{"formula": "Ag2Al2Te3S", "sg": "C2", "case": "(001)-oriented surface, terminated by Te over Al, from the bulk band edges", "xc": "HSE06", "surface electron affinity (EA) [eV]": 3.8}
{"formula": "Ba3SnS4", "sg": "Pmm2", "xc": "r²SCAN+rVV10", "Ps [μC/cm2]": 19.1, "upper bound on the polarization switching barrier [meV per atom]": 32.8, "potential-well depth of the polar phase (upper limit) [meV per atom]": 32.8, "upper limit of the intrinsic coercive field [MV/cm]": 15.0, "excess energy of the non-polar reference phase over the polar crystal [meV per atom]": 32.8}
{"formula": "Sr2NbN3", "sg": "C2/c", "case": "oxygen substituting for nitrogen, 8f site at (0.17, 0.34, 0.37), most favorable growth conditions for the defect", "xc": "r²SCAN with HSE06 band edges", "ΔEf(q = +1) with the Fermi energy at the VBM [eV]": -1.68, "ΔEf(q = -1) with the Fermi energy at the VBM [eV]": 3.93}
{"formula": "C3H4AgN3", "sg": "Pna2_1", "xc": "r²SCAN and r²SCAN+rVV10", "remark": "signs depend on the cell's orientation", "optical-phonon contribution to the Pockels tensor element r51 [pm/V]": 0.36, "optical-phonon contribution to the Pockels tensor element r13 [pm/V]": 0.39, "optical-phonon contribution to the Pockels tensor element r42 [pm/V]": -0.49, "optical-phonon contribution to the Pockels tensor element r23 [pm/V]": -0.25, "optical-phonon contribution to the Pockels tensor element r33 [pm/V]": 0.43}
{"formula": "CaSb2O(PO4)2", "sg": "Pnma", "xc": "r2SCAN", "number of electrons in occupied 5s states per Sb atom": 1.8, "VBM-referenced center of mass of the occupied Sb 5s partial DOS [eV]": -6.32, "number of electrons in occupied 5p states per Sb atom": 1.3, "VBM-referenced center of mass of the occupied Sb 5p partial DOS [eV]": -5.11, "number of electrons in occupied 3p states per P atom": 1.0, "VBM-referenced center of mass of the occupied P 3p partial DOS [eV]": -6.06}
{"formula": "BaAgO2", "sg": "Cmcm", "xc": "r2SCAN", "visible transmittance T_vis at a film thickness of 10 nm [%]": 82, "spectral extent of optical hyperbolicity [eV]": 2.11, "mean interband ε″ (800–2500 nm)": 0.02}
{"formula": "Y3Si5/InAlAs2 (001) interface", "xc": "r²SCAN with HSE06 band edges", "remark": "this method failed a lab check: a barrier's change between two contacts on one III–V crystal; this method failed a lab check: a barrier's change between two nitrides or other such compounds on Si or Ge", "n-type Schottky barrier [eV]": 0.72, "p-type Schottky barrier [eV]": 0.64}
{"formula": "Li2PbPdCl8", "sg": "P-1", "xc": "r²SCAN+rVV10", "E_hull [meV per atom]": 76, "E_coh per atom [eV/atom]": 3.05, "crystal density [g/cm³]": 3.63, "formation energy with SOC [eV/atom]": -1.249}
{"formula": "Ba2ZnBiAs", "sg": "P2_1/m", "case": "at T = 300 K", "xc": "r²SCAN+rVV10", "grain-interior phonon thermal conductivity parallel to a at 100 nm grain size [W m-1 K-1]": 0.54, "single-grain lattice thermal conductivity κl (b axis, 100 nm grain) [W m-1 K-1]": 1.6, "c-axis κph within one 100 nm crystallite [W m-1 K-1]": 0.66}
{"formula": "Fm-3m Ar(100) on C2/c SrSiO3(11-1)", "xc": "r²SCAN+rVV10 with HSE06 band edges", "Ev(Ar) - Ev(SrSiO3) [eV]": -3.11, "Ec(Ar) - Ec(SrSiO3) [eV]": 0.844}
{"formula": "In3Ga3As2Bi4", "sg": "Pmm2", "xc": "PBEsol", "incompressibility [GPa]": 44}
{"formula": "amorphous SiMgBON (23.1 at.% Si, 17.1 at.% Mg, 2.6 at.% B, 37.2 at.% O and 20 at.% N)", "xc": "r²SCAN+rVV10", "remark": "a learned potential made the glass", "constant-volume specific heat (harmonic approximation, 100 K) [J/g·K]": 0.251, "constant-volume specific heat (harmonic approximation, 150 K) [J/g·K]": 0.425, "constant-volume specific heat (harmonic approximation, 200 K) [J/g·K]": 0.571, "constant-volume specific heat (harmonic approximation, 250 K) [J/g·K]": 0.692, "constant-volume specific heat (harmonic approximation, 300 K) [J/g·K]": 0.789, "constant-volume specific heat (harmonic approximation, 400 K) [J/g·K]": 0.931}